Simulation summary

formula	space group	functional	hole Fermi surface complexity factor (HSE06)	hole mass mh along the lowest-mass direction with the HSE06 hybrid functional [mₑ]	largest eigenvalue of the HSE06 hole effective mass tensor [mₑ]	HSE06 minimum direct VB1–VB2 splitting near the VBM [eV]	assured hole Fermi surface complexity factor (HSE06)	assured hole density-of-states effective mass (HSE06) [mₑ]
chalcopyrite zinc silicon arsenide	-	hybrid DFT (HSE06)	0.9	0.28	0.42	0.05	0.9	0.34
rhombohedral MgSn2WO6	R3	hybrid DFT (HSE06)	1.0	0.47	0.49	2.53	1.0	0.48